Simulation summary

When cubic intermetallic MgRhCuSn (F-43m, cubic) is calculated with HSE03, the lowest optical phonon at the zone centre (negative if imaginary) is 101.6 cm⁻¹. When Pb3SeTe2 (Immm) is calculated with DFT (r2SCAN), the lowest optical phonon at the zone centre (negative if imaginary) is -48.64 cm⁻¹. We ran DFT (PBEsol) on K5AuAs2 (R-3m) and found that its lowest optical phonon at the zone centre (negative if imaginary) is 48.96 cm⁻¹. We ran rigid-ion Morse (force field) on rhombohedral calcium tin oxide (CaSnO3) (R-3, rhombohedral) (-3% uniaxial strain along [11-20], other dimensions held) and found that its lowest optical phonon at the zone centre (negative if imaginary) is 179.8 cm⁻¹. We ran SevenNet-l3i5 (machine-learned potential) on PbSnSeS (Pmm2) (+3% biaxial strain in the (100) plane, other dimensions held) and found that its lowest optical phonon at the zone centre (negative if imaginary) is -117.5 cm⁻¹. We ran DFT (PBEsol) on Sr2ScO3Cl (P4/nmm) and found that its lowest optical phonon at the zone centre (negative if imaginary) is 49.65 cm⁻¹, its mean electronic relative permittivity is 3.913, its long-wavelength refractive index (mean over directions) is 1.978 and its birefringence (extraordinary less ordinary index) is -0.010. We ran DFT (r2SCAN) on trigonal cesium yttrium mercury fluoride (CsYHgF6) (P312, trigonal) and found that its lowest optical phonon at the zone centre (negative if imaginary) is 49.55 cm⁻¹, its mean electronic relative permittivity is 2.087, its long-wavelength refractive index (mean over directions) is 1.444 and its birefringence (extraordinary less ordinary index) is -0.071. When FeAsS4 (C2/m) is calculated with r²SCAN+rVV10 (remark: not the ground state), the lowest optical phonon at the zone centre (negative if imaginary) is 152.8 cm⁻¹. We ran hybrid DFT (HSE06) on trigonal intermetallic Ta4Hf5 (P-3m1, trigonal) and found that its lowest optical phonon at the zone centre (negative if imaginary) is -40.65 cm⁻¹. When hexagonal CSi3 (P-6m2, hexagonal) (+1.5% biaxial strain in the (0001) plane) is calculated with DFT (PBEsol), the lowest optical phonon at the zone centre (negative if imaginary) is 73.97 cm⁻¹. When MgHgS2 (P-4m2) is calculated with PET-OMAD-S (machine-learned potential), the lowest optical phonon at the zone centre (negative if imaginary) is 53.01 cm⁻¹. We ran MACE-MPA-0 (machine-learned potential) on tetragonal intermetallic Mg6NiPtPd4 (I4/mmm, tetragonal) (remark: doubtful: it relaxed to a cell whose proportions differ from the given one's by over 8%) and found that its lowest optical phonon at the zone centre (negative if imaginary) is 72.69 cm⁻¹. We ran SevenNet-l3i5 (machine-learned potential) on Pt2Cu3 (R-3m) (+2.4% biaxial strain in the (0001) plane, other dimensions held) and found that its lowest optical phonon at the zone centre (negative if imaginary) is 47.03 cm⁻¹. When orthorhombic intermetallic CrIr5 (Cmmm, orthorhombic) is calculated with hybrid DFT (HSE06), the lowest optical phonon at the zone centre (negative if imaginary) is 119.4 cm⁻¹. When orthorhombic intermetallic MnNi5 (Cmmm, orthorhombic) (on the lattice of TaNi5) is calculated with DFT (PBEsol), the lowest optical phonon at the zone centre (negative if imaginary) is 173.8 cm⁻¹. When monoclinic ordered La2Si1.5Ge0.5O7 (Pm, monoclinic) is calculated with MACE-MPA-0 (machine-learned potential), the lowest optical phonon at the zone centre (negative if imaginary) is 59.78 cm⁻¹. We ran DFT (r2SCAN) on Cu3Au-type InPt3 and found that its lowest optical phonon at the zone centre (negative if imaginary) is 98.94 cm⁻¹, its electron-phonon coupling constant λ is 0.434 and its electrons' mean free path at 300 K is 5.457 nm. We ran PET-OMat-S (machine-learned potential) on tetragonal intermetallic TaTiNbAu (P4mm, tetragonal) and found that its lowest optical phonon at the zone centre (negative if imaginary) is 92.79 cm⁻¹. We ran Stillinger-Weber (force field) on rhombohedral ordered Cd0.4Zn0.6S0.6Te0.4 (R3m, rhombohedral) and found that its lowest optical phonon at the zone centre (negative if imaginary) is 39.28 cm⁻¹. When tetragonal intermetallic MgPt2Al (I4/mmm, tetragonal) (on the lattice of MgPt2In) is calculated with hybrid DFT (HSE06), the lowest optical phonon at the zone centre (negative if imaginary) is 38.76 cm⁻¹. We ran EAM (force field) on cubic intermetallic NiPt3 (Pm-3m, cubic) (on the lattice of TaPt3) and found that its lowest optical phonon at the zone centre (negative if imaginary) is 49.12 cm⁻¹. When SiTiN2O (I4mm) is calculated with AM05, the lowest optical phonon at the zone centre (negative if imaginary) is 230.4 cm⁻¹. When beta1-Cu3Al (Fm-3m) (+0.75% uniaxial strain along [111]) is calculated with hybrid DFT (HSE06), the lowest optical phonon at the zone centre (negative if imaginary) is 148.5 cm⁻¹. When hexagonal intermetallic ScHf5 (P-62m, hexagonal) is calculated with DFT (r2SCAN), the lowest optical phonon at the zone centre (negative if imaginary) is 92.45 cm⁻¹. When monoclinic lanthanum yttrium arsenide (LaY5As6) (C2/m, monoclinic) is calculated with SevenNet-0 (machine-learned potential), the lowest optical phonon at the zone centre (negative if imaginary) is 83.38 cm⁻¹. We ran DFT (r2SCAN) on trigonal ordered Ba0.5Sr0.5CaOTe (P3m1, trigonal) (+3.6% biaxial strain in the (0001) plane, other dimensions held) and found that its lowest optical phonon at the zone centre (negative if imaginary) is 21.83 cm⁻¹, its mean electronic relative permittivity is 4.122, its long-wavelength refractive index (mean over directions) is 2.030 and its birefringence (extraordinary less ordinary index) is -0.017. When orthorhombic GeMg2N4Pb (Pmn21, orthorhombic) is calculated with DFT (r2SCAN), the lowest optical phonon at the zone centre (negative if imaginary) is 78.59 cm⁻¹. We ran rev-vdW-DF2 on tetragonal strontium silver telluride (SrAg2Te2) (I4/mmm, tetragonal) and found that its lowest optical phonon at the zone centre (negative if imaginary) is 49.08 cm⁻¹. We ran PET-MAD-S 1.6 (machine-learned potential) on cubic intermetallic BaPtPb (P213, cubic) and found that its lowest optical phonon at the zone centre (negative if imaginary) is 29.37 cm⁻¹. We ran DFT (PBEsol) on chalcopyrite As2CdSi (I-42d, tetragonal) (+4.5% shear strain between [110] and [001]) and found that its lowest optical phonon at the zone centre (negative if imaginary) is 44.32 cm⁻¹. When cubic intermetallic Ta3Au (Pm-3n, cubic) (on the lattice of Hf3Au) is calculated with hybrid DFT (HSE06), the lowest optical phonon at the zone centre (negative if imaginary) is 56.45 cm⁻¹. When tetragonal AlAs4GaMgSn (I-4, tetragonal) (at 3 GPa) is calculated with hybrid DFT (HSE06), the lowest optical phonon at the zone centre (negative if imaginary) is 70.58 cm⁻¹.